{"formula": "CaLaAsTe", "sg": "R3m", "xc": "r2SCAN+rVV10 and r2SCAN", "remark": "signs depend on the cell's orientation", "piezoelectric charge coefficient d15 [pC/N]": -2.8, "piezoelectric charge coefficient d22 [pC/N]": 1.0, "piezoelectric charge coefficient d31 [pC/N]": -1.1, "piezoelectric charge coefficient d33 [pC/N]": 2.2}
{"formula": "Sr9Sn3O2", "sg": "P-3m1", "case": "Mg interstitial", "xc": "the study of a defect (r2SCAN, against HSE06's band edges)", "defect formation energy at mid-gap under the most favorable growth conditions [eV]": 2.20, "formation energy of the interstitial with the Fermi level at midgap, referenced to the pure element [eV]": 2.03}
{"formula": "MnCu2Ga", "sg": "Fm-3m", "case": "initial space group: Fm-3m", "xc": "HSE06 hybrid DFT", "computed band-gap energy [eV]": 0.00}
{"formula": "NdCuCl4", "sg": "I41/a", "xc": "HSE06 hybrid DFT", "remark": "4f levels left out", "computed direct gap Eg^dir [eV]": 3.93}
{"formula": "Y3Pt4In7", "sg": "C2/m", "xc": "r2SCAN meta-GGA", "Im ε_inter at ħω = 0.5 eV": 82, "Im ε_inter at ħω = 0.75 eV": 68, "Im ε_inter at ħω = 1 eV": 48, "Im ε_inter at ħω = 1.25 eV": 33, "Im ε_inter at ħω = 1.5 eV": 28, "Im ε_inter at ħω = 2 eV": 18}
{"formula": "AgSn4", "sg": "Ccce", "xc": "r2SCAN+D3(BJ)+SOC", "ΔHf [eV atom⁻¹]": 0.13}
{"formula": "ScAg8In2", "sg": "C2/m", "xc": "r2SCAN meta-GGA", "average Bader volume per Sc atom [Å3]": 11.4, "average Bader volume per Ag atom [Å3]": 19.2, "average Bader volume per In atom [Å3]": 18.9}
{"formula": "BaSr2Al2Sn2", "sg": "Immm", "xc": "PBEsol+SOC", "energy below which phonons contribute half of the electrical resistivity at 77 K [meV]": 12}